DFT results

orthorhombic FeCo₆Al₅ (Cmmm) by r2SCAN meta-GGA -> energy above hull 31 meV/atom, cohesive energy 4.71 eV/atom, states at Fermi level 0.31 per eV per atom, unenhanced Sommerfeld coefficient 8.8 mJ/(mol K²), density 6.60 g/cm³
monoclinic Ba₃MgAg₃ (C2/m) by r2SCAN meta-GGA -> energy above hull 16 meV/atom, cohesive energy 2.58 eV/atom, states at Fermi level 0.66 per eV per atom, unenhanced Sommerfeld coefficient 10.85 mJ/(mol K²), density 5.24 g/cm³
tetragonal Y₂Pt₃AuAl₄ (P4̄m2) by r2SCAN meta-GGA -> energy above hull 37 meV/atom, cohesive energy 5.40 eV/atom, states at Fermi level 0.55 per eV per atom, unenhanced Sommerfeld coefficient 13.0 mJ/(mol K²), density 9.53 g/cm³, formation energy with spin-orbit coupling -1.092 eV/atom
Ni5Pd2 (Ibam) by r2SCAN meta-GGA -> energy above hull 113 meV/atom, cohesive energy 4.39 eV/atom, states at Fermi level 1.08 per eV per atom, unenhanced Sommerfeld coefficient 17.85 mJ/(mol K²), density 9.87 g/cm³
monoclinic RhAuBi₆ (C2/m) by r2SCAN+rVV10 -> energy above hull 52 meV/atom, cohesive energy 3.15 eV/atom, states at Fermi level 0.53 per eV per atom, unenhanced Sommerfeld coefficient 10.00 mJ/(mol K²), density 10.71 g/cm³, formation energy with spin-orbit coupling -0.001 eV/atom
monoclinic TiV₂S₆ (C2/m) by r2SCAN+rVV10 -> energy above hull 38 meV/atom, cohesive energy 4.87 eV/atom, states at Fermi level 0.24 per eV per atom, unenhanced Sommerfeld coefficient 5.13 mJ/(mol K²), density 3.38 g/cm³
orthorhombic Na₂ZnSi (Cmcm) by r2SCAN meta-GGA -> energy above hull 0.0 meV/atom, cohesive energy 2.17 eV/atom, states at Fermi level 0.06 per eV per atom, unenhanced Sommerfeld coefficient 0.52 mJ/(mol K²), density 2.56 g/cm³
orthorhombic ScZr₂Ru (Imm2) by r2SCAN meta-GGA -> energy above hull 37 meV/atom, cohesive energy 5.77 eV/atom, states at Fermi level 0.64 per eV per atom, unenhanced Sommerfeld coefficient 6.04 mJ/(mol K²), density 6.76 g/cm³
tetragonal HfTi₂Ga (P4/mmm) by r2SCAN meta-GGA -> energy above hull 74 meV/atom, cohesive energy 4.94 eV/atom, states at Fermi level 0.74 per eV per atom, unenhanced Sommerfeld coefficient 7.00 mJ/(mol K²), density 8.16 g/cm³, formation energy with spin-orbit coupling -0.300 eV/atom
orthorhombic Ni₂CuAl (Cmmm) by r2SCAN meta-GGA -> energy above hull 46 meV/atom, cohesive energy 4.54 eV/atom, states at Fermi level 0.36 per eV per atom, unenhanced Sommerfeld coefficient 3.36 mJ/(mol K²), density 7.65 g/cm³
tetragonal CrNi₉Cu₂ (P4/mmm) by r2SCAN meta-GGA -> energy above hull 41 meV/atom, cohesive energy 4.39 eV/atom, states at Fermi level 0.72 per eV per atom, unenhanced Sommerfeld coefficient 20.5 mJ/(mol K²), density 9.09 g/cm³
orthorhombic Pd₄GeAs (Pnma) by r2SCAN meta-GGA -> energy above hull 0.0 meV/atom, cohesive energy 4.32 eV/atom, states at Fermi level 0.33 per eV per atom, unenhanced Sommerfeld coefficient 4.68 mJ/(mol K²), density 10.34 g/cm³